## AcFO [No. 166]
DFT (r2SCAN) results
hole mass (in the ab plane): 1.4 m_e

## Mg2Cd3HgSe6 [P3m1]
DFT (LDA) results
hole mass (harmonic mean over directions): 0.138 m_e

## CdO6RuTe [No. 163]
DFT (r2SCAN) results
field gradient Vzz (Te): 7.18 ×10²¹ V/m²
field gradient's asymmetry (Te): 0.89
field gradient Vzz (O): -11.8 ×10²¹ V/m²
field gradient's asymmetry (O): 0.64
quadrupole coupling size (O): 7.31 MHz
highest NQR line (O): 2.05 MHz

## NiPt2Ag3Bi6 [R-3]
hybrid DFT (HSE06) results
longitudinal speed of sound in a polycrystal: 2.989 km/s
transverse speed of sound in a polycrystal: 1.376 km/s
elastic Debye temperature: 160.3 K

## F3NaRbTl [No. 11]
DFT (r2SCAN) results
mean Bader basin volume (Rb): 24.6 Å³
mean Bader basin volume (Na): 8.7 Å³
mean Bader basin volume (Tl): 33.9 Å³
mean Bader basin volume (F): 17.0 Å³

## ordered In0.5Al0.5P0.25As0.75 [No. 156], -1.2% isotropic strain within the (10-10) plane
DFT (LDA) results
calculated smallest direct gap: 0.613 eV

## Cm2RuH6 [No. 225]
hybrid DFT (HSE06) results
calculated gap of one spin: 3.64 eV

## BaLa2Te5Zn [No. 140]
hybrid DFT (HSE06) results
calculated smallest direct gap: 0.805 eV

## Y2Ni3RuP4 [P-4m2]
DFT (r2SCAN) results
states at the Fermi level per eV per atom of its element (Y 4d): 0.22
states at the Fermi level per eV per atom of its element (Ni 3d): 0.19
states at the Fermi level per eV per atom of its element (Ru 4d): 0.49
states at the Fermi level per eV per atom of its element (P 3p): 0.12

## Bi2OSe2 [No. 129]
HSE06+SOC results
undoped conductivity over relaxation time (300 K): 0.00098 ×10¹⁸ per Ω m s
undoped conductivity over relaxation time (600 K): 0.19 ×10¹⁸ per Ω m s
undoped conductivity over relaxation time (900 K): 1.3 ×10¹⁸ per Ω m s

## AtBa2N [No. 166]
r²SCAN+rVV10 results
field gradient Vzz (Ba): 1.73 ×10²¹ V/m²
field gradient's asymmetry (Ba): 0.00
quadrupole coupling size (Ba): 9.89 MHz
highest NQR line (Ba): 4.94 MHz
field gradient Vzz (N): 0.82 ×10²¹ V/m²
field gradient's asymmetry (N): 0.00

## MgN2Zr [No. 141]
DFT (r2SCAN) results
volume: 11.4 Å³ per atom

## Ba2O8V2Zn [No. 14]
DFT (r2SCAN) results
field gradient Vzz (Zn): 2.69 ×10²¹ V/m²
field gradient's asymmetry (Zn): 0.73
quadrupole coupling size (Zn): 7.93 MHz
highest NQR line (Zn): 2.19 MHz

## O8S2ScTl [No. 12]
DFT (r2SCAN) results
calculated band gap: 5.04 eV

## Ca3Pd7Bi4 [C2/m]
DFT (r2SCAN) results
mean Bader charge (Ca): 1.43 e
mean Bader charge (Pd): -0.60 e
mean Bader charge (Bi): -0.02 e

## delafossite AlCuO2 [No. 166]
DFT (r2SCAN) results
lattice thermal conductivity along a at 300 K by the Boltzmann equation in r2SCAN: 56.08 W/(m K)
lattice thermal conductivity along b at 300 K by the Boltzmann equation in r2SCAN: 56.08 W/(m K)
lattice thermal conductivity along c at 300 K by the Boltzmann equation in r2SCAN: 74.37 W/(m K)
free path beyond which half of the heat is carried at 300 K by the Boltzmann equation in r2SCAN: 82.8 nm
mean lattice thermal conductivity with one isotope of each element at 300 K by the Boltzmann equation in r2SCAN: 63.08 W/(m K)
share of the heat-carrying phonons' scattering that is by four-phonon collisions at 300 K by the Boltzmann equation in r2SCAN: 9.8 %
experimental value: thermal conductivity = 3.5 W/(m K) (delafossite, 298 K, bulk material), thermal conductivity = 3.5 W/(m K) (delafossite, 298 K)